{"compound": "rhombohedral SnSb2Te4", "space_group": "R-3m", "method": "HSE06", "calculated E_gap [eV]": 0.27}
{"compound": "beta-SiC", "system": "+3% biaxial strain in the (110) plane", "method": "GFN1-xTB (tight binding)", "calculated E_gap [eV]": 1.78, "experimental value": "unstrained SiC (3C, F-43m): band gap = 2.36 eV (approximate)"}